rhombohedral B6P in R-3m, no. 166
functional: MACE-MPA-0 (machine-learned potential)
unit cell volume (hexagonal axes): 379.1 Å³
number of formula units Z: 6

InPd in P63/mmc
functional: r²SCAN
unit cell volume: 80.96 Å³
number of atoms in the cell: 4

orthorhombic BS in Fmm2, no. 42
functional: PET-MAD-S 1.6+D3(BJ) (machine-learned potential)
unit cell volume: 218.7 Å³
number of formula units Z: 8

cubic LiYCo4 in F-43m, no. 216
functional: r²SCAN
unit cell volume (Z = 4): 336.5 Å³

trigonal AlB2P2Sb in P3m1, no. 156
functional: LDA
unit cell volume (Z = 1): 97.42 Å³

hexagonal AcCuSi in P-6m2, no. 187
functional: r²SCAN
unit cell volume: 69.63 Å³
number of formula units Z: 1

hexagonal CaMg2Ga6 in P6/mmm, no. 191
functional: r²SCAN
unit cell volume: 177.1 Å³
number of atoms in the cell: 9
volume per atom: 19.68 Å³

NaMo6Se8 in R-3
functional: r2SCAN+rVV10
unit cell volume (hexagonal axes): 938.4 Å³
number of formula units Z: 3

orthorhombic W6PbGe2P3 in Cmm2, no. 35
functional: PET-OMAD-S (machine-learned potential)
unit cell volume (24 atoms): 376.8 Å³
volume per atom: 15.70 Å³

trigonal HfSSe in P3m1, no. 156
functional: r2SCAN+rVV10
unit cell volume: 71.18 Å³
number of atoms in the cell: 3

monoclinic TbSCl in P21/c, no. 14
functional: r2SCAN+rVV10
unit cell volume (Z = 4): 293.5 Å³

Ti3CoNi2 in P4/mmm
functional: r²SCAN
unit cell volume: 80.40 Å³
number of atoms in the cell: 6